Computed values

[DFT (r2SCAN)] BaIr2BP in I4mm: ρλ along the c-axis = 28.29 10⁻¹⁶ Ω m²
[r2SCAN with spin–orbit coupling] Hf2SeS3 in P-3m1, No. 164 (remark: The undoped crystal's own electrons and holes change the coefficient by 10 μV/K or more up to 10¹⁸ per cm³ at 900 K, and the second set's often at heavier doping and lower temperature too. Those values hang on the gap, and on giving electrons and holes the same relaxation time. r2SCAN usually makes a gap too narrow. HSE06 gives these bands a gap of 1.44 eV): thermopower S (undoped, a direction, 600 K) = -259 uV/K, thermopower S (undoped, a direction, 900 K) = -157 uV/K, intrinsic S_cc(600 K) = 694 uV/K, intrinsic S_cc(900 K) = 551 uV/K
[hybrid DFT (HSE06)] Nb2SnO6 in C2/c: calculated smallest direct gap = 2.657 eV
[hybrid DFT (HSE06)] LaBi3Ni4O12 in P1, No. 1: calculated electronic band gap = 1.62 eV
[rVV10] ZrWS2Te2 in P3m1, No. 156, at 4 GPa: electronic DOS in a window of about ±0.2 eV centered on the Fermi energy = 0.508 states/eV per atom
[DFT (LDA)] TiNiAl6 in C2/m, No. 12, at 10 GPa: electronic DOS in a window of about ±0.2 eV centered on the Fermi energy = 0.406 states/eV per atom
[hybrid DFT (HSE06)] V2SiO4 in Fd-3m, No. 227: calculated electronic band gap = 3.08 eV
[hybrid DFT (HSE06)] chalcopyrite CuAlS2 in I-42d: lowest zone-centre optic mode frequency (negative when imaginary) = 79.23 cm⁻¹
[r2SCAN+rVV10 with HSE06 band edges] SrCa8As6 in R-3, No. 148, interstitial H, defect formation energy minimized over growth conditions: E_form (E_F at midgap) = 1.07 eV
[DFT (r2SCAN)] Sr2IrCuIn4 in Amm2, No. 38: interband part of Im ε(ω) at a photon energy of 3 eV = 12, interband part of Im ε(ω) at a photon energy of 5 eV = 4.5
[DFT (r2SCAN)] PaVO4F in C2/m, No. 12: shortest V–O bond length = 1.70 Å, shortest Pa–O bond length = 2.17 Å, shortest Pa–F bond length = 2.27 Å
[Hartree-Fock] NaCaLuH6 in P-6, No. 174 (remark: without LO-TO splitting): maximum zone-center phonon frequency (no LO-TO splitting) = 1292 cm⁻¹
[DFT (r2SCAN)] SrNb2O4 in Pbcm, No. 57, absolute temperature 300 K: κ_lat = 21 W/mK, κ_L (isotopically pure) = 21 W/mK, lattice thermal conductivity κ_L for 100 nm grains = 14 W/mK, lattice thermal diffusivity = 8.9 mm²/s, C_V per unit volume = 2.36 MJ/(m³ K), C_v-weighted anharmonic phonon linewidth as % of frequency = 0.48
[DFT (r2SCAN)] ZrTiNi4 in F-43m, No. 216: abs. cross section per particle volume (small sphere in water, 400–700 nm) = 14 μm²/μm³, abs. cross section per particle volume (small sphere in water, 700–1350 nm) = 2.7 μm²/μm³
[DFT (r2SCAN)] LaFeSi in P4/nmm: shortest Fe–Si bond length = 2.42 Å, shortest La–Fe bond length = 3.08 Å
[r2SCAN+rVV10] NdMo6Se8 in R-3, No. 148 (remark: 4f moments left out): magnetization M = 0.00 μB/atom
[r2SCAN+D3(BJ)] Hf2Sn2S3Se5 in P3m1, No. 156, neutral Hf self-interstitial, 36-atom host supercell: maximum displacement of a host atom from its unrelaxed position = 0.415 Å
[DFT (r2SCAN)] FeIrAs6 in C2/m, No. 12: average Bader volume per Fe atom = 11.5 Å³, average Bader volume per Ir atom = 19.2 Å³, average Bader volume per As atom = 19.6 Å³
[DFT-PBEsol] Lu4SnC2P in P-6m2, No. 187: lowest zone-centre optic mode frequency (negative when imaginary) = 49.65 cm⁻¹
[DFT (r2SCAN)] CaLaIn2 in I4/mmm: calcium electric field gradient (V_zz) = -0.04 ×10²¹ V/m², asymmetry parameter of the electric field gradient at Ca = 0.00, Ca quadrupolar coupling constant C_Q (absolute value) = 0.041 MHz, highest ν_NQR(Ca) = 0.009 MHz, lanthanum electric field gradient (V_zz) = -4.12 ×10²¹ V/m², asymmetry parameter of the electric field gradient at La = 0.00
[DFT (r2SCAN)] ScTiRu2 in P4/mmm: G-modulus = 86.4 GPa, elastic modulus (E) = 225 GPa, Poisson ratio (ν) = 0.30, D_calc = 8.00 g/cm³, hydrostatic bulk modulus = 187 GPa, universal anisotropy index A^U = 0.46
[r2SCAN+U+rVV10] Mg3CrI8 in C2/m, No. 12: calculated smallest direct gap = 0.31 eV, calculated band gap with SOC = 0.28 eV
[hybrid DFT (HSE06)] Ti2Ir2BiSb in P-4m2, on the lattice of Hf2Ir2BiSb: lowest zone-centre optic mode frequency (negative when imaginary) = 66.68 cm⁻¹
[DFT (r2SCAN)] K2PbCl2F2 in I4/mmm: r²SCAN bandgap excluding SOC = 3.76 eV